First-principles data

We ran DFT-r2SCAN on CaLaIn6 (Fm-3m) and found that its V/N is 26.4 Å3/atom. We ran optB88-vdW on CaInN (P4/nmm) and found that its V/N is 18.6 Å3/atom.